crystal; space group; functional; result
rubidium bismuth oxide (Rb3BiO3); P2_13; HSE06; "high-frequency relative permittivity 2.96; n 1.72; birefringence 0.000; normal-incidence reflectivity from ε∞ 0.070; αel 16.0 Å³ per formula unit"
barium silver arsenide (BaAgAs); P6_3/mmc; r²SCAN and r²SCAN+rVV10; "high-frequency relative permittivity 12.6; lattice contribution to the permittivity ε_latt 9.72; n 3.55; birefringence 0.961; normal-incidence reflectivity from ε∞ 0.314; αel 15.5 Å³ per formula unit"